Computed values

## TaCa₃O₄ (Pm3̄m)
GGA-PBEsol results
unit cell volume: 98.13 Å³
number of formula units Z: 1

## Be₅CdSe₆ (P3m1)
PET-OMAD-S (machine-learned potential) results
unit cell volume: 222.4 Å³
number of formula units Z: 1

## Sr2Ag3In (Cm)
r²SCAN+SOC results
unit cell volume: 318.7 Å³
number of formula units Z: 2

## SnAlTiPbO₆ (Pm)
GGA-PBEsol results
unit cell volume (10 atoms): 122.0 Å³
volume per atom: 12.20 Å³

## V2MoP3 (R32)
LDA results
unit cell volume (hexagonal axes): 235.6 Å³
number of atoms in the cell: 18
volume per atom: 13.09 Å³

## InBrCl2 (P1)
SevenNet-l3i5+D3(BJ) (machine-learned potential) results
unit cell volume: 228.3 Å³
number of atoms in the cell: 8

## Nb₂Te₂S (P2₁/m)
r²SCAN results
unit cell volume (Z = 2): 231.0 Å³

## CoSrO₆Br (P312)
r²SCAN results
unit cell volume: 111.9 Å³
number of atoms in the cell: 9

## GaLaN (P4/nmm)
LDA results
unit cell volume (Z = 2): 103.4 Å³
volume per atom: 17.23 Å³

## HfZrSi2O8 (I-4)
GGA-PBE results
unit cell volume: 239.4 Å³
number of formula units Z: 2
volume per atom: 9.974 Å³

## Zr₆HfSc (P6̄m2)
BEEF-vdW results
unit cell volume: 186.6 Å³
number of atoms in the cell: 8
volume per atom: 23.33 Å³

## BeCs₄Sb₂ (R3̄m)
LDA results
unit cell volume (hexagonal axes): 949.2 Å³
number of formula units Z: 3

## LiAgSb (F-43m)
r²SCAN results
unit cell volume: 259.4 Å³
number of atoms in the cell: 12

## YAs2O4Cl (P4212)
r²SCAN results
unit cell volume (Z = 4): 481.9 Å³

## NbInF₆ (R3̄m)
r²SCAN results
unit cell volume (hexagonal axes, 24 atoms): 403.7 Å³

## Li3VO4 (Pnma)
r²SCAN results
unit cell volume: 343.4 Å³
number of formula units Z: 4
volume per atom: 10.73 Å³